[DFT (PBEsol)] LaWN3 (space group P21/m): unit cell volume (Z = 2) = 163.8 Å³
[Stillinger-Weber (force field)] Cd2SSe (space group No. 31): volume of the unit cell = 209.8 Å³, number of formula units Z = 2
[hybrid DFT (HSE06)] ordered Mg0.5Cd0.5Te (space group No. 164): unit cell volume (12 atoms) = 327.1 Å³
[DFT (r2SCAN)] NaTi2SbO6 (space group No. 99): unit-cell volume (10 atoms) = 127.7 Å³
[r2SCAN+U] Li8Fe4O11 (space group No. 1): volume of the unit cell = 211.4 Å³, number of atoms in the cell = 23
[CHGNet 0.3.0 (machine-learned potential)] chalcopyrite CuInS2 (space group I-42d): cell volume V = 347.4 Å³, number of atoms in the cell = 16
[DFT (PBEsol)] ordered Sc0.75In0.25N (space group No. 221): volume of the conventional unit cell (8 atoms) = 92.25 Å³
[PET-OMat-S (machine-learned potential)] In6GaP5As2 (space group No. 107): conventional cell volume = 614.8 Å³, number of formula units Z = 2